Computed values

Within r2SCAN, the S–Li complex (S_N–Li_Al) in wurtzite AlN is found to have a transition level above valence band (+2/+1) of -0.07 eV, a transition level above valence band (+1/0) of 0.35 eV and a transition level above valence band (0/-1) of 0.84 eV.